DFT-r2SCAN run on BaPtIn5 intermetallic (space group P4/mmm, tetragonal) finished: mean Bader charge (Ba) = 1.03 e, mean Bader charge (Pt) = -1.31 e, mean Bader charge (In) = 0.06 e
DFT-r2SCAN run on Y2SiAs (space group Cmcm, orthorhombic) finished: mean Bader charge (Y) = 1.68 e, mean Bader charge (Si) = -1.44 e, mean Bader charge (As) = -1.92 e
DFT-r2SCAN run on TiCr2P3 (titanium chromium phosphide) (space group Pm, monoclinic) finished: mean Bader charge (Ti) = 1.52 e, mean Bader charge (Cr) = 1.06 e, mean Bader charge (P) = -1.21 e
DFT-r2SCAN run on Ba6Ag5Ga (space group Immm) finished: mean Bader charge (Ba) = 1.13 e, mean Bader charge (Ag) = -1.08 e, mean Bader charge (Ga) = -1.37 e